## CmFePO (P4/nmm)
r2SCAN meta-GGA results
total moment μ_tot: 0.00 μB per formula unit